First-principles data

triclinic C<sub>12</sub>H<sub>12</sub>BiBr<sub>3</sub>N<sub>2</sub> (space group P-1); r2SCAN+rVV10; elastic constant (C11) 47.8 GPa; elastic constant (C12) 29.8 GPa; elastic constant (C13) 2.3 GPa; elastic constant (C22) 41.2 GPa; elastic constant (C23) 6.6 GPa; elastic constant (C33) 15.0 GPa
orthorhombic CuYSrS<sub>3</sub> (space group Pnma); r²SCAN; rms displacement along one axis at 298 K (Sr) 0.103 Å; rms displacement along one axis at 298 K (Y) 0.082 Å; rms displacement along one axis at 298 K (Cu) 0.110 Å; rms displacement along one axis at 298 K (S) 0.087 Å
trigonal CrMgAgCl<sub>6</sub> (space group P-31c); r2SCAN+U; field gradient Vzz (Ag) -1.65 ×10²¹ V/m²; field gradient's asymmetry (Ag) 0.00; field gradient Vzz (Mg) 0.24 ×10²¹ V/m²; field gradient's asymmetry (Mg) 0.00; quadrupole coupling size (Mg) 1.17 MHz; highest NQR line (Mg) 0.351 MHz
hexagonal CsAs<sub>4</sub>O<sub>6</sub>Br (space group P6/mmm); r2SCAN+rVV10; mean Bader charge (Cs) 0.91 e; mean Bader charge (As) 1.76 e; mean Bader charge (O) -1.21 e; mean Bader charge (Br) -0.70 e
monoclinic PtAgF<sub>5</sub> (space group C2/c), holes in the valence band; r2SCAN + spin-orbit coupling (remark: The undoped crystal's own electrons and holes change the coefficient by 10 μV/K or more up to 10²⁰ per cm³ at 600 K and up to 10²¹ at 900 K, and the second set's often at heavier doping and lower temperature too. Those values, of which some even have their sign reversed, hang on the gap, and on giving electrons and holes the same relaxation time. r2SCAN usually makes a gap too narrow. HSE06 gives these bands a gap of 1.82 eV; The holes are so heavy that they may hop rather than move in bands, which the calculation assumes); Seebeck coefficient at 600 K (doping 1e+18 per cm³) -384 μV/K; Seebeck coefficient at 600 K (doping 1e+19 per cm³) -209 μV/K; Seebeck coefficient at 600 K (doping 1e+20 per cm³) 345 μV/K; Seebeck coefficient at 600 K (doping 1e+21 per cm³) 193 μV/K
trigonal PuInSrO<sub>6</sub> (space group P-31c); HSE06; computed least direct gap 3.04 eV
β-gallium(II) sulfide, scheme: MBD-FI, parts: layers; HSE06 without dispersion (on r2SCAN+rVV10's structures); exfoliation energy in HSE06 without a dispersion term -2.3 meV/Å²
monoclinic ZrHf<sub>2</sub>Se<sub>5</sub>Te (space group Cm); vdW-DF-cx; volume 25.8 Å³ per atom
rock-salt magnesium oxide, vacancy–N complex (Va<sub>Mg</sub>–N<sub>O</sub>); HSE06 (remark: N_O–v_Mg(+3) can rearrange into a lower defect; N_O–v_Mg can rearrange into a lower defect); net spin moment (charge +3) 0 μB
rhombohedral NbLi<sub>3</sub>S<sub>3</sub>Te (space group R3m), biaxially strained by -2% in the (0001) plane; GGA-PBEsol; lowest optical phonon at the zone centre (negative if imaginary) 55.74 cm⁻¹; mean electronic relative permittivity 3.677; long-wavelength refractive index (mean over directions) 1.918; birefringence (extraordinary less ordinary index) 0.114
monoclinic OsAcNa<sub>2</sub>O<sub>6</sub> (space group P2<sub>1</sub>/c); r²SCAN; resistivity times mean free path along worst axis 64.2 ×10⁻¹⁶ Ω m²; spin polarisation of current 98 %
tetragonal GaAgSiSe<sub>4</sub> (space group I-4), H interstitial, in the growth regime where the defect forms most readily; r2SCAN+rVV10 with HSE06 band edges; formation energy with Fermi level in mid gap 1.79 eV
cubic Al<sub>4</sub>Sb<sub>3</sub>As (space group P-43m); r2SCAN+rVV10, harmonic; lowest phonon among the waves that double the cell (negative if imaginary) by r2SCAN 54 cm⁻¹; highest phonon at Γ without the LO shift by r2SCAN 360 cm⁻¹; lowest optical phonon at Γ (negative if imaginary) by r2SCAN 73 cm⁻¹; mean phonon frequency by r2SCAN 208 cm⁻¹; zero-point energy by r2SCAN 38.7 meV per atom; ratio of the lowest phonon gap's upper edge to its lower (1 if there is no gap) by r2SCAN 1.72
Si<sub>3</sub>N<sub>4</sub>-AlN glass (38.7 mol% Si<sub>3</sub>N<sub>4</sub>, balance AlN); r2SCAN+rVV10 (remark: a learned potential made the glass); Cahill-Pohl minimum thermal conductivity at 300 K 1.6 W/(m K); Cahill-Pohl minimum thermal conductivity at high temperature 2.4 W/(m K); longitudinal speed of sound 9.80 km/s; transverse speed of sound 5.68 km/s
cubic InPt<sub>4</sub>Ba (space group F-43m), neutral vacant Pt site, 24-atom supercell, referenced to the pure elements; HSE06 (remark: doubtful: it includes the strain energy of another functional's geometry); defect formation energy 1.79 eV
skutterudite Co<sub>2</sub>Ge<sub>3</sub>S<sub>3</sub>, substitutional F impurity at the S site, 18f position, fractional coordinates 0.02, 0.84, 0.83, synthesis conditions most favouring the defect; r2SCAN with HSE06 band edges (remark: further charges may be stable); formation energy with Fermi level at valence band top (charge +1) 1.17 eV; formation energy with Fermi level at valence band top (charge 0) 2.07 eV; formation energy with Fermi level at valence band top (charge -1) 3.10 eV; formation energy with Fermi level at valence band top (charge -3) 5.97 eV